- CeCuSn in P6₃/mmc: DFT (r2SCAN) magnetic moment 1.04 μB/formula unit
- CuCoF₄ in Immm: DFT (PBEsol) (remark: another spin order may be lower) magnetic moment 0.75 μB per formula unit
- GaSi₂As in I-42d: r²SCAN+rVV10 magnetic moment 0.00 μB/formula unit
- La₃₂PN₃₁ in Pm-3m: DFT (r2SCAN) total magnetic moment 0.00 μB/formula unit
- 211 MAX phase Ti₂AlC: vdW-DF3-opt2 total magnetic moment 0.00 μB per formula unit
- Fe₂Nb₂O₇ in Ima2: PBE+U magnetic moment per formula unit 0.00 μB
- Ag₃AsS₃ (silver thioarsenite) in R3c: r²SCAN+rVV10 total spin moment 0.00 μB/formula unit
- Mn₅Fe₂Se₈ in I-4m2: r²SCAN+rVV10 (remark: the magnetic order is undecided) total spin moment 15.0 μB/formula unit
- Fe₇Ge in I4/mmm: DFT (r2SCAN) total spin moment per formula unit 17.99 μB
- Co₃AgCu₄ in Cm: SOGGA (remark: another spin order may be lower) magnetic moment 4.95 μB/formula unit
- Dy2NiB6 in P4/mbm: DFT (PBE) (remark: 4f moments left out) net moment 0.00 μB/formula unit
- Fe3Co2 in R-3m: BLYP net magnetic moment 11.26 μB/formula unit
- Ag₂MnSiSe₄ in I-4: DFT (PBEsol) magnetic moment 0.00 μB/formula unit
- As₂Te₂Se in R-3m: vdW-DF-cx magnetic moment per formula unit 0.00 μB
- CdCo₃Ge₂ in P6/mmm: PBEsol+SOC (remark: another spin order may be lower) magnetic moment per formula unit 0.96 μB
- MnNi₃H in P6₃/mmc: DFT (r2SCAN) magnetic moment per formula unit 5.31 μB